First-principles data

compound & space group & system & method & surface energy [J/m2] \\
\hline
Mg2BO3F & Pnma, #62 & (110) facet, terminated by a half layer of O, with B beneath & DFT (r2SCAN) & 1.04 \\